Calculated properties

BiSr₂I (space group R3̄m, No. 166) / HSE06 / N_v*K* for holes (HSE06) 1.1 / minimum effective mass of holes over all directions at the HSE06 level 0.30 m₀ / largest eigenvalue of the HSE06 hole effective mass tensor 1.41 m₀ / smallest HSE06-calculated vertical energy distance from the hole band to the next band near the VB edge 0.52 eV / assured hole Fermi surface complexity factor (HSE06) 1.1 / assured hole DOS mass m_dh calculated with the HSE06 hybrid functional 0.42 m₀